Q: What does GGA-PBEsol give for TaNbWMo (I4/mmm, No. 139)?
A: The volume of the conventional unit cell is 262.3 Å³ and the number of formula units Z is 4.

Q: What does optPBE-vdW give for SrCaSi (P4/nmm, No. 129)?
A: The volume of the conventional unit cell is 187.5 Å³, the number of formula units Z is 2 and the volume per atom is 31.26 Å³.

Task: estimate the r²SCAN result for Ba3Nb5O15 (P4/mbm, No. 127).
Answer: volume of the conventional unit cell 637.1 Å³ and number of formula units Z 2

Task: estimate the r²SCAN result for Na3ScF6 (Fm-3m, No. 225).
Answer: volume of the conventional unit cell 568.7 Å³ and number of formula units Z 4

Q: What does PET-MAD-S 1.6 (machine-learned potential) give for Zn2InAsN4 (Pmn21, No. 31)?
A: The volume of the conventional unit cell is 197.7 Å³, the number of atoms in the cell is 16 and the volume per atom is 12.35 Å³.

Q: What does revTPSS give for BSbO4 (P6422, No. 181)?
A: The volume of the conventional unit cell (18 atoms) is 267.0 Å³.

Q: What does DFT-LDA give for TaNbN2Br2 (P3m1, No. 156)?
A: The volume of the conventional unit cell is 198.8 Å³, the number of formula units Z is 2 and the volume per atom is 16.56 Å³.

Task: estimate the r2SCAN+rVV10 result for WSb2F (P-3, No. 147).
Answer: volume of the conventional unit cell 1773 Å³ and number of atoms in the cell 80